Simulation summary

| Crystal | Symmetry | Functional | Total spin moment [μB per formula unit] |
|---|---|---|---|
| Br8CsK2Tc | P2/m, no. 10 | r²SCAN+rVV10 | 0.00 |
| PbCuOTe | P4/nmm | DFT-r2SCAN | 0.00 |
| Bi2Ge2S5 | P-3m1, no. 164 | DFT-r2SCAN | 0.00 |
| otavite (cadmium carbonate) | R-3c, no. 167 | DFT-r2SCAN | 0.00 |